Fe3Co3Si2 (iron cobalt silicide) in No. 160 by PBEsol+DMFT at 600 K with a fixed double counting, paramagnetic → paramagnet's gap by DMFT 0.0 eV, largest instantaneous local moment along one axis by DMFT 2.72 μB, paramagnet's largest lasting local moment along one axis by DMFT 2.50 μB
Ti4Mn2AlC5 (titanium manganese aluminum carbide) in No. 194, j: 0.55, double counting: fixed, bands: r2scan, kelvin: 600 by r2SCAN+DMFT at 600 K with J = 0.55 eV and a fixed double counting, paramagnetic → paramagnet's gap by DMFT 0.0 eV, paramagnet's largest lasting local moment along one axis by DMFT 0.78 μB, largest instantaneous local moment along one axis by DMFT 1.96 μB
lithium iron arsenide (LiFeAs) in No. 129, double counting: fixed, bands: r2scan, kelvin: 600 by r2SCAN+DMFT at 600 K with a fixed double counting, paramagnetic → paramagnet's gap by DMFT 0.0 eV, paramagnet's largest lasting local moment along one axis by DMFT 1.10 μB, largest instantaneous local moment along one axis by DMFT 2.10 μB
Ti4FeCoPd3Sn4 in No. 105, double counting: fixed, bands: r2scan, kelvin: 600 by r2SCAN+DMFT at 600 K with a fixed double counting, paramagnetic → paramagnet's gap by DMFT 0.0 eV, paramagnet's largest lasting local moment along one axis by DMFT 1.14 μB, largest instantaneous local moment along one axis by DMFT 1.95 μB
YTh3Cr8Al6C6 in No. 8, double counting: fixed, bands: pbesol, kelvin: 600 by PBEsol+DMFT at 600 K with a fixed double counting, paramagnetic → paramagnet's gap by DMFT 0.0 eV, mass enhancement by DMFT 1.80, electronic heat capacity coefficient γ by DMFT, per formula unit 98.0 mJ/(mol K²), paramagnet's largest lasting local moment along one axis by DMFT 0.84 μB, largest instantaneous local moment along one axis by DMFT 2.18 μB
intermetallic Mn2NbAl in No. 225, double counting: fixed, bands: pbesol, kelvin: 600 by PBEsol+DMFT at 600 K with a fixed double counting, paramagnetic → paramagnet's gap by DMFT 0.0 eV, mass enhancement by DMFT 2.95, electronic heat capacity coefficient γ by DMFT, per formula unit 51.2 mJ/(mol K²), paramagnet's largest lasting local moment along one axis by DMFT 1.55 μB, largest instantaneous local moment along one axis by DMFT 2.49 μB
V7Mn8Si in R-3m by PBEsol+DMFT at 600 K with a fixed double counting, paramagnetic → paramagnet's gap by DMFT 0.0 eV, mass enhancement by DMFT 1.46, electronic heat capacity coefficient γ by DMFT, per formula unit 52.8 mJ/(mol K²), largest instantaneous local moment along one axis by DMFT 2.04 μB, paramagnet's largest lasting local moment along one axis by DMFT 0.37 μB
KBa2RuNb2O9 in P2/m, double counting: following, bands: pbesol, kelvin: 600 by PBEsol+DMFT at 600 K, paramagnetic → paramagnet's gap by DMFT 0.0 eV, mass enhancement by DMFT 1.61, electronic heat capacity coefficient γ by DMFT, per formula unit 15.0 mJ/(mol K²), paramagnet's largest lasting local moment along one axis by DMFT 0.54 μB, largest instantaneous local moment along one axis by DMFT 1.43 μB
La2Mn3Cu9As7 (lanthanum manganese copper arsenide) in No. 174, u: 5.0, double counting: fixed, bands: pbesol, kelvin: 600 by PBEsol+DMFT at 600 K with U = 5 eV and a fixed double counting, paramagnetic → paramagnet's gap by DMFT 0.0 eV, paramagnet's largest lasting local moment along one axis by DMFT 3.84 μB, largest instantaneous local moment along one axis by DMFT 3.94 μB
Zr6MnRu3Al2O2 in No. 166, double counting: fixed, bands: pbesol, kelvin: 600 by PBEsol+DMFT at 600 K with a fixed double counting, paramagnetic → paramagnet's gap by DMFT 0.0 eV, mass enhancement by DMFT 1.38, electronic heat capacity coefficient γ by DMFT, per formula unit 33.6 mJ/(mol K²), paramagnet's largest lasting local moment along one axis by DMFT 1.19 μB, largest instantaneous local moment along one axis by DMFT 2.39 μB
V3GeC in No. 63 by PBEsol+DMFT at 600 K with a fixed double counting, paramagnetic → paramagnet's gap by DMFT 0.0 eV, mass enhancement by DMFT 1.27, electronic heat capacity coefficient γ by DMFT, per formula unit 9.7 mJ/(mol K²), largest instantaneous local moment along one axis by DMFT 1.83 μB, paramagnet's largest lasting local moment along one axis by DMFT 0.17 μB
HfTiMn3Si in R3m, double counting: fixed, bands: pbesol, kelvin: 600 by PBEsol+DMFT at 600 K with a fixed double counting, paramagnetic → paramagnet's gap by DMFT 0.0 eV, mass enhancement by DMFT 2.02, electronic heat capacity coefficient γ by DMFT, per formula unit 32.2 mJ/(mol K²), paramagnet's largest lasting local moment along one axis by DMFT 0.96 μB, largest instantaneous local moment along one axis by DMFT 2.25 μB
monoclinic Ba2CoSi2O7, double counting: following, bands: pbesol, kelvin: 300 by PBEsol+DMFT at 300 K, paramagnetic → paramagnet's gap by DMFT 5.0 eV, paramagnet's largest lasting local moment along one axis by DMFT 2.90 μB, largest instantaneous local moment along one axis by DMFT 2.89 μB
intermetallic CaFe4Al8 in No. 139 by PBEsol+DMFT at 600 K with a fixed double counting, paramagnetic → paramagnet's gap by DMFT 0.0 eV, mass enhancement by DMFT 2.77, electronic heat capacity coefficient γ by DMFT, per formula unit 131.7 mJ/(mol K²), largest instantaneous local moment along one axis by DMFT 1.97 μB, paramagnet's largest lasting local moment along one axis by DMFT 1.09 μB
Mn2SiC in No. 194, double counting: fixed, bands: pbesol, kelvin: 600 by PBEsol+DMFT at 600 K with a fixed double counting, paramagnetic → paramagnet's gap by DMFT 0.0 eV, mass enhancement by DMFT 3.30, electronic heat capacity coefficient γ by DMFT, per formula unit 70.4 mJ/(mol K²), paramagnet's largest lasting local moment along one axis by DMFT 1.30 μB, largest instantaneous local moment along one axis by DMFT 2.27 μB
FeGa in P4/mmm, double counting: fixed, kelvin: 600 by r2SCAN+DMFT at 600 K with a fixed double counting, paramagnetic → paramagnet's gap by DMFT 0.0 eV, paramagnet's largest lasting local moment along one axis by DMFT 1.38 μB, largest instantaneous local moment along one axis by DMFT 2.13 μB
Mn2CoGe in I-4m2, double counting: fixed, kelvin: 600 by r2SCAN+DMFT at 600 K with a fixed double counting, paramagnetic → paramagnet's gap by DMFT 0.0 eV, largest instantaneous local moment along one axis by DMFT 3.02 μB
intermetallic Sr2NiCu in No. 194 by r2SCAN+DMFT at 600 K with a fixed double counting, paramagnetic → paramagnet's gap by DMFT 0.0 eV, mass enhancement by DMFT 1.06, electronic heat capacity coefficient γ by DMFT, per formula unit 8.1 mJ/(mol K²), largest instantaneous local moment along one axis by DMFT 0.81 μB, paramagnet's largest lasting local moment along one axis by DMFT 0.04 μB
intermetallic LaNiAl6 in No. 123 by r2SCAN+DMFT at 600 K with a fixed double counting, paramagnetic → paramagnet's gap by DMFT 0.0 eV, mass enhancement by DMFT 1.01, paramagnet's largest lasting local moment along one axis by DMFT 0.00 μB
intermetallic CoNi2Be3 in No. 164, double counting: fixed, bands: r2scan, kelvin: 600 by r2SCAN+DMFT at 600 K with a fixed double counting, paramagnetic → paramagnet's gap by DMFT 0.0 eV, mass enhancement by DMFT 1.33, electronic heat capacity coefficient γ by DMFT, per formula unit 4.4 mJ/(mol K²), paramagnet's largest lasting local moment along one axis by DMFT 0.08 μB, largest instantaneous local moment along one axis by DMFT 1.24 μB
intermetallic Sc5Ni2Bi in No. 140 by PBEsol+DMFT at 600 K with a fixed double counting, paramagnetic → paramagnet's gap by DMFT 0.0 eV, mass enhancement by DMFT 1.02, electronic heat capacity coefficient γ by DMFT, per formula unit 28.3 mJ/(mol K²), largest instantaneous local moment along one axis by DMFT 1.02 μB, paramagnet's largest lasting local moment along one axis by DMFT 0.04 μB
Pd2TiIn in Fm-3m, double counting: fixed, kelvin: 600 by PBEsol+DMFT at 600 K with a fixed double counting, paramagnetic → paramagnet's gap by DMFT 0.0 eV, mass enhancement by DMFT 1.20, electronic heat capacity coefficient γ by DMFT, per formula unit 10.4 mJ/(mol K²), paramagnet's largest lasting local moment along one axis by DMFT 0.30 μB, largest instantaneous local moment along one axis by DMFT 1.63 μB
intermetallic Fe3Pd13 in No. 38 by PBEsol+DMFT at 600 K with a fixed double counting, paramagnetic → paramagnet's gap by DMFT 0.0 eV, largest instantaneous local moment along one axis by DMFT 3.20 μB, paramagnet's largest lasting local moment along one axis by DMFT 3.10 μB
intermetallic Sc2FeRh in No. 225, double counting: fixed, bands: r2scan, kelvin: 600 by r2SCAN+DMFT at 600 K with a fixed double counting, paramagnetic → paramagnet's gap by DMFT 0.0 eV, mass enhancement by DMFT 1.20, electronic heat capacity coefficient γ by DMFT, per formula unit 7.4 mJ/(mol K²), paramagnet's largest lasting local moment along one axis by DMFT 0.27 μB, largest instantaneous local moment along one axis by DMFT 1.59 μB
Mo(N3)3 in No. 221, double counting: following, bands: r2scan, kelvin: 600 by r2SCAN+DMFT at 600 K, paramagnetic → paramagnet's gap by DMFT 0.0 eV
Fe3Ge in Pm-3m by PBEsol+DMFT at 600 K with a fixed double counting, paramagnetic → paramagnet's gap by DMFT 0.0 eV, mass enhancement by DMFT 4.52, electronic heat capacity coefficient γ by DMFT, per formula unit 133.1 mJ/(mol K²), largest instantaneous local moment along one axis by DMFT 2.30 μB, paramagnet's largest lasting local moment along one axis by DMFT 1.72 μB
Ti3SnO (titanium tin oxide) in No. 221, j: 0.0, double counting: fixed, bands: r2scan, kelvin: 600 by r2SCAN+DMFT at 600 K with J = 0 eV and a fixed double counting, paramagnetic → paramagnet's gap by DMFT 0.0 eV, mass enhancement by DMFT 1.29, electronic heat capacity coefficient γ by DMFT, per formula unit 30.6 mJ/(mol K²), paramagnet's largest lasting local moment along one axis by DMFT 0.22 μB, largest instantaneous local moment along one axis by DMFT 1.451 μB
Fe8Co2Ge (iron cobalt germanide) in No. 12, u: 6.6, double counting: fixed, bands: pbesol, kelvin: 600 by PBEsol+DMFT at 600 K with U = 6.6 eV and a fixed double counting, paramagnetic → paramagnet's gap by DMFT 0.0 eV, paramagnet's largest lasting local moment along one axis by DMFT 2.23 μB, largest instantaneous local moment along one axis by DMFT 2.57 μB
intermetallic CoPd in No. 123, double counting: fixed, bands: r2scan, kelvin: 600 by r2SCAN+DMFT at 600 K with a fixed double counting, paramagnetic → paramagnet's gap by DMFT 0.0 eV, paramagnet's largest lasting local moment along one axis by DMFT 1.60 μB; vs observed: Pd0.5Co0.5 (alloy): band gap 0 eV (metallic, no gap)
hexagonal Mn3Ge by PBEsol+DMFT at 600 K with a fixed double counting, paramagnetic → paramagnet's gap by DMFT 0.0 eV, largest instantaneous local moment along one axis by DMFT 3.22 μB, paramagnet's largest lasting local moment along one axis by DMFT 2.85 μB; vs observed: Mn3Ge (phase not stated): band gap 0 eV (a metal, no gap)
intermetallic CrSn in No. 146, double counting: fixed, bands: r2scan, kelvin: 600 by r2SCAN+DMFT at 600 K with a fixed double counting, paramagnetic → paramagnet's gap by DMFT 0.0 eV, lasting local moment by DMFT 4.00 μB, instantaneous local moment by DMFT 4.15 μB
intermetallic V6InSn in No. 38 by PBEsol+DMFT at 600 K with a fixed double counting, paramagnetic → paramagnet's gap by DMFT 0.0 eV, mass enhancement by DMFT 1.48, electronic heat capacity coefficient γ by DMFT, per formula unit 38.0 mJ/(mol K²), largest instantaneous local moment along one axis by DMFT 2.01 μB, paramagnet's largest lasting local moment along one axis by DMFT 0.47 μB